Computed values

We ran DFT-r2SCAN on a (0001) slab of ilmenite-type zinc metasilicate (top layer Zn, then 3 O) and found that its empty surface states below conduction bottom is 0.29 eV and its tensile surface stress averaged over directions is -1.5 N/m.

When a (11-20) slab of rhombohedral LiO6SbSr3 in R-3c (top layer 2 Sr, then 2 O) is calculated with DFT-r2SCAN, the empty surface states below conduction bottom is 0.94 eV and the tensile surface stress averaged over directions is 0.7 N/m.

When a (010) slab of perovskite lanthanum yttrium oxide (top layer half a layer of LaO, then O) is calculated with DFT-r2SCAN, the empty surface states below conduction bottom is 1.76 eV and the tensile surface stress averaged over directions is 0.6 N/m.

We ran DFT-r2SCAN on the (100) surface of Bi6MgO8(SO4)2 in C2 (ending in O over O) and found that its empty surface states below conduction bottom is 0.60 eV and its tensile surface stress averaged over directions is 1.0 N/m.

When a (10-1) slab of monoclinic C16H12CdCl2N4O2 in C2/c (top layer H, then H (out of CH), half a layer of C, C (out of CH), H (out of CH), half a layer of C, C (out of CH), H and C) is calculated with r2SCAN+rVV10, the empty surface states below conduction bottom is 0.11 eV and the tensile surface stress averaged over directions is 0.0 N/m.

We ran r2SCAN+rVV10 on a (010) slab of monoclinic Ba4Fe3Se10 in P2_1/c (top layer Se, then half a layer of Fe, Se, Se, Ba, Ba and Fe) and found that its empty surface states below conduction bottom is 0.37 eV and its tensile surface stress averaged over directions is 0.3 N/m.

We ran DFT-r2SCAN on a (010) slab of monoclinic BGa3N4 in Cm (top layer BGa3N4, then BGa3N4) and found that its empty surface states below conduction bottom is 0.43 eV and its tensile surface stress averaged over directions is -0.4 N/m.

We ran DFT-r2SCAN on a (10-11) slab of rhombohedral rhodium trifluoride in R-3c (top layer half a layer of Rh, then F) and found that its empty surface states below conduction bottom is 0.76 eV and its tensile surface stress averaged over directions is 0.2 N/m.